{"formula": "monoclinic selenium disulfide", "sg": "C2, #5", "case": "+1% uniaxial strain along [010]", "xc": "r2SCAN+D3(BJ)", "remark": "doubtful: two programs disagree under rev-vdW-DF2", "b [Å]": 4.379}